DFT results

BaTiPoO₆ (P312) by DFT-HSE06 => unit cell volume (9 atoms) 142.9 Å³, volume per atom 15.88 Å³
Li4Ir (P4/mcc) by r2SCAN+rVV10 => unit cell volume (Z = 2) 170.3 Å³
wurtzite Si₀.₅Ge₀.₅ (P6₃mc) by DFT-PBEsol => unit cell volume 84.83 Å³, number of atoms in the cell 4, volume per atom 21.21 Å³
PSeS (Fdd2) by DFT-r2SCAN => unit cell volume (Z = 16) 1311 Å³
K₂MnIrO₆ (Fm3̄m) by r2SCAN+U => unit cell volume (40 atoms) 464.0 Å³
TeSe (C2) by revPBE+D3(BJ) => unit cell volume (12 atoms) 325.8 Å³
RbAlAsH (R3m) by PET-MAD-S 1.6+D3(BJ) (machine-learned potential) => unit cell volume (hexagonal axes) 272.5 Å³, number of formula units Z 3
Li₂MgSnTe₄ (I4̄) by WC => unit cell volume (16 atoms) 525.3 Å³
V4CP3 (P63/mmc) by DFT-r2SCAN => unit cell volume (Z = 2) 193.4 Å³
Ga₄Sb₃As (P4̄3m) by PET-OMAD-S (machine-learned potential) => unit cell volume 215.8 Å³, number of formula units Z 1, volume per atom 26.98 Å³
ScSi2 (Cmcm) by DFT-r2SCAN => unit cell volume 202.0 Å³, number of atoms in the cell 12, volume per atom 16.83 Å³
LiCe₃S₆ (Cmc2₁) by DFT-r2SCAN => unit cell volume (Z = 4) 952.0 Å³
Y₂SnN (R3̄m) by DFT-r2SCAN => unit cell volume (hexagonal axes) 249.3 Å³, number of atoms in the cell 12, volume per atom 20.77 Å³
Tl₄SnS₄ (C2/m) by r2SCAN+rVV10 => unit cell volume 470.3 Å³, number of formula units Z 2
LaFeTcO₆ (P1) by DFT-r2SCAN => unit cell volume 113.7 Å³, number of formula units Z 1
Sc₃Hf₃TiN₈ (R3̄m) by DFT-r2SCAN => unit cell volume (hexagonal axes, Z = 3) 531.9 Å³
HfZrSi2O8 (I-4m2) by MACE-MPA-0 (machine-learned potential) => unit cell volume (24 atoms) 268.3 Å³
ordered W₀.₅Mo₀.₅ (Cmme) by vdW-DF-cx => unit cell volume (8 atoms) 125.6 Å³
K₂CuVSe₄ (Fddd) by DFT-PBEsol => unit cell volume 1691 Å³, number of formula units Z 8
AgAu₂ (Immm) by DFT-PBEsol => unit cell volume (Z = 2) 101.1 Å³
SrBeF4 (P21/c) by DFT-r2SCAN => unit cell volume 295.7 Å³, number of atoms in the cell 24
Ca2Cu (C2/m) by DFT-r2SCAN => unit cell volume (12 atoms) 366.2 Å³
Fe₃Co₂ (I4/mmm) by MEAM (force field) => unit cell volume 116.6 Å³, number of atoms in the cell 10
Au₂AgSb (P4/mmm) by rMS-RPBEl => unit cell volume (Z = 1) 85.88 Å³
TiRuO₃ (R3c) by MACE-MPA-0 (machine-learned potential) => unit cell volume (hexagonal axes, 30 atoms) 313.2 Å³, volume per atom 10.44 Å³
TaAl₄ (R3̄m) by DFT-PBEsol => unit cell volume (hexagonal axes, Z = 3) 249.0 Å³, volume per atom 16.60 Å³
HfCu₃S₄ (P4̄3m) by MACE-MPA-0 (machine-learned potential) => unit cell volume 167.5 Å³, number of formula units Z 1
Gd2Mo2O7 (I41/a) by r2SCAN+U => unit cell volume (Z = 4) 559.2 Å³
IrSbTe (Pmn2₁) by MACE-MPA-0 (machine-learned potential) => unit cell volume (6 atoms) 140.8 Å³
MgPd₂Zn₃ (P6/mmm) by HISS => unit cell volume 97.61 Å³, number of formula units Z 1, volume per atom 16.27 Å³
VNi (P2/m) by DFT-r2SCAN => unit cell volume 69.61 Å³, number of formula units Z 3
Ba₃Bi₂TeO₉ (P3̄c1) by r2SCAN+rVV10 => unit cell volume 488.7 Å³, number of atoms in the cell 30